First-principles data

Within r2SCAN+rVV10, intermetallic BaRh$_2$Bi$_2$ (P2$_1$/m) is found to have a DOS at the Fermi level of 0.55 per eV per atom.
intermetallic Au$_7$Ga$_5$ (P$\bar{1}$) was studied in DFT (r2SCAN), where its DOS at the Fermi level equals 0.27 per eV per atom.
Within r2SCAN+rVV10, MnCrSe4 (P2/m) is found to have a DOS at the Fermi level of 0.33 per eV per atom.
Ta9Te8 (P1) was studied in DFT (r2SCAN), where its DOS at the Fermi level equals 0.39 per eV per atom.
Within DFT (r2SCAN), molybdenum aluminum silicide (Mo$_2$AlSi$_3$) (P4mm) is found to have a DOS at the Fermi level of 0.43 per eV per atom.
Within r2SCAN+rVV10, potassium ruthenium phosphide (KRuP) (P4/nmm) is found to have a DOS at the Fermi level of 0.34 per eV per atom.
intermetallic CaNi$_2$In (Pmma) was studied in DFT (r2SCAN), where its DOS at the Fermi level equals 0.68 per eV per atom.
ScZr5 (Cmmm) was studied in DFT (r2SCAN), where its DOS at the Fermi level equals 1.49 per eV per atom.
Within DFT (r2SCAN), Sc4GeTe3 (I4/mmm) is found to have a DOS at the Fermi level of 0.48 per eV per atom.
intermetallic Hf$_3$Fe$_2$Zn (P4/mmm) was studied in DFT (r2SCAN), where its DOS at the Fermi level equals 0.49 per eV per atom.
scandium tungsten boride (ScWB$_2$) (P2/c) was studied in DFT (r2SCAN), where its DOS at the Fermi level equals 0.30 per eV per atom.
Within DFT (r2SCAN), intermetallic Cu$_6$GaAl$_3$ (P2$_1$/m) is found to have a DOS at the Fermi level of 0.23 per eV per atom.
Within DFT (r2SCAN), barium copper phosphide (Ba$_2$Cu$_3$P$_4$) (Ibam) is found to have a DOS at the Fermi level of 0.28 per eV per atom.
intermetallic SrZn$_2$Sn$_2$ (I4/mmm) was studied in DFT (r2SCAN), where its DOS at the Fermi level equals 0.22 per eV per atom.
Within r2SCAN+rVV10, La8GeAs3Se4 (R-3m) is found to have a DOS at the Fermi level of 0.36 per eV per atom.
intermetallic Nb$_8$Ir (Fmmm) was studied in DFT (r2SCAN), where its DOS at the Fermi level equals 0.81 per eV per atom.
calcium nickel iridium silicide (Ca$_2$NiIr$_3$Si$_4$) (P$\bar{4}$m2) was studied in DFT (r2SCAN), where its DOS at the Fermi level equals 0.60 per eV per atom.
manganese aluminum chromium sulfide (MnAlCr$_4$S$_8$) (F$\bar{4}$3m) was studied in DFT (r2SCAN), where its DOS at the Fermi level equals 0.35 per eV per atom.
silver magnesium aluminum selenide (Ag$_2$MgAlSe$_4$) (I$\bar{4}$) was studied in r2SCAN+rVV10, where its DOS at the Fermi level equals 0.92 per eV per atom.
Within DFT (r2SCAN), intermetallic RhCuAuZn (Pmmm) is found to have a DOS at the Fermi level of 0.55 per eV per atom.
intermetallic ZrPd$_{12}$Cu$_6$ (R$\bar{3}$) was studied in DFT (r2SCAN), where its DOS at the Fermi level equals 0.41 per eV per atom.
intermetallic Sr$_2$Zn$_2$Ga (C2/c) was studied in DFT (r2SCAN), where its DOS at the Fermi level equals 0.48 per eV per atom.
SrLaAuZn (P4mm) was studied in DFT (r2SCAN), where its DOS at the Fermi level equals 0.63 per eV per atom.
Within DFT (r2SCAN), intermetallic V$_3$Pd$_{12}$Al (P4/mmm) is found to have a DOS at the Fermi level of 0.70 per eV per atom.